W2AlSi3 (space group P4mm) by Ziman's formula (on r²SCAN's electron-phonon coupling, with PBEsol's spin-orbit correction) => rise of the phonon-limited resistivity with temperature at 300 K 0.404 % per K